Simulation summary

HfNi9Ti2 (space group R3m) by r2SCAN => unit cell volume (hexagonal axes) 424.8 Å³, number of atoms in the cell 36
Cl7KMo2 (space group C2) by r2SCAN => volume of the unit cell 500.0 Å³, number of atoms in the cell 20
GaPu (space group I4/mmm) by SevenNet-0 (machine-learned potential) (remark: doubtful) => unit cell volume 362.5 Å³, number of formula units Z 8, volume per atom 22.65 Å³
CoAu5 (space group Cmmm) by SevenNet-l3i5 (machine-learned potential) (remark: not the ground state; doubtful: it relaxed to a cell whose proportions differ from the given one's by over 8%) => unit cell volume (12 atoms) 201.8 Å³
La4RuAu (space group C2/c) by r2SCAN => volume of the unit cell (Z = 4) 717.4 Å³
TaW4Cr4 (space group I4/mmm) by MACE-MPA-0 (machine-learned potential) => unit-cell volume (18 atoms) 259.5 Å³, volume per atom 14.42 Å³
BeN4Ta2Zr (space group P2/m) by r2SCAN => cell volume (16 atoms) 167.2 Å³
Ca5SSe3SrTe2 (space group Cm) by SG4 => volume of the conventional unit cell 662.9 Å³, number of atoms in the cell 24
Cd3MnS2Se2 (space group C2/m) by r2SCAN => unit cell volume (16 atoms) 336.0 Å³, volume per atom 21.00 Å³
Fe2HfMgRe2 (space group Pm) by PBEsol => volume of the unit cell 177.2 Å³, number of atoms in the cell 12, volume per atom 14.77 Å³
Ge4Ni3Sr2Zn (space group P-4m2) by SevenNet-l3i5 (machine-learned potential) => conventional cell volume 181.7 Å³, number of formula units Z 1
Ba3HfZrTiO9 (space group P3m1) by HSE06 => unit cell volume 208.6 Å³, number of atoms in the cell 15